First-principles data

optB86b-vdW gives As2 Ge1 Mn1 [I4̄2d, No. 122] a conventional cell volume of 368.5 Å³ and a number of formula units Z of 4.

r²SCAN gives Co14 Sn7 Te6 Zr13 [R3, No. 146] a volume of the conventional unit cell (hexagonal axes) of 2203 Å³ and a number of atoms in the cell of 120.